Simulation summary

Q: What does r2SCAN give for TaW₄Mo₃ (No. 47)?
A: The shear modulus μ is 136 GPa, the E is 353 GPa, the Poisson's ratio ν is 0.30, the volumetric mass density is 15.6 g/cm³, the bulk modulus is 288 GPa and the universal anisotropic index is 0.10.

Task: estimate the B3LYP result for beta-UO3 (P21).
Answer: enthalpy of formation -3.42 eV/atom
Experiment gives it a formation enthalpy of -1220 kJ/mol (β).

Task: estimate the r²SCAN+rVV10 result for NpBrCl₂ (No. 9).
Answer: abs(m_spin) on Np (SOC) 3.55 Bohr magnetons and total spin moment (SOC included) 3.88 μB per formula unit

Task: estimate the r²SCAN shifted to the HSE06 gap result for ZnC₄O₄·2H₂O (No. 15).
Answer: refractive index n (λ → ∞) 1.69, optical permittivity ε_opt 2.84, 589 nm refractive index 1.72, optical birefringence (λ → ∞) 0.340, birefringence Δn at 589 nm 0.376 and V-number 32

Q: What does r2SCAN give for Ca₃Ga₂Sn₂SiO₁₂ (No. 142) (calculated at 600 K)?
A: The phonon frequency below which 50% of the heat is carried for a grain size of 100 nm is 71 cm-1 and the phonon frequency below which 90% of the heat is carried for a grain size of 100 nm is 233 cm-1.

Q: What does SCAN give for tetragonal CaTiO₃ (No. 140) (under uniaxial strain of -1.5% in the [001] direction)?
A: The computed electronic band gap is 2.75 eV.
When unstrained CaTiO3 (Pnma) is measured, the band gap is 3.5 eV (powder).

Task: estimate the r2SCAN result for Ti₂Ni₂Sn (No. 136).
Answer: electron occupation of the 3d subshell per titanium atom 3.0, centre of gravity of the occupied Ti 3d states with respect to the Fermi energy -2.05 eV, electron occupation of the 3d subshell per nickel atom 8.8, centre of gravity of the occupied Ni 3d states with respect to the Fermi energy -2.35 eV, electron occupation of the 5s subshell per tin atom 1.4 and centre of gravity of the occupied Sn 5s states with respect to the Fermi energy -8.43 eV

Task: estimate the r²SCAN+rVV10 result for Y₆C₂I₇ (No. 12).
Answer: mean Bader charge on yttrium atoms 1.69 e, mean Bader charge on carbon atoms -2.46 e and mean Bader charge on iodine atoms -0.74 e

Task: estimate the r2SCAN result for Pt₁₅AgZn₄ (No. 123).
Answer: volume 14.9 Å3/atom

Q: What does r²SCAN+U+rVV10 give for triclinic NiV₂O₆ (remark: without scattering by spins)?
A: The lattice thermal conductivity along the a axis at 300 K from the Boltzmann transport equation with r2SCAN+U is 7.38 W/(m K), the κ_lat,b (300 K, BTE, r²SCAN+U) is 6.29 W/(m K), the lattice thermal conductivity along the c axis at 300 K (BTE, r2SCAN+U) is 6.93 W/(m K), the directionally averaged isotopically pure lattice thermal conductivity κ_lat at 300 K from the Boltzmann transport equation with r²SCAN+U is 6.82 W/(m K) and the largest eigenvalue of κ_lat (r2SCAN+U, phonon BTE, T = 300 K) is 7.91 W/(m K).

Q: What does r2SCAN give for Hf2Pd3CuAl2 (P3m1)?
A: The reflectance trough wavelength is 670 nm and the R at the reflectance dip is 34 %.

Q: What does r2SCAN give for La₆CuSn₂ (No. 189)?
A: The μ_0M_s is 0.058 T and the spin polarization P at the Fermi energy is 52 %.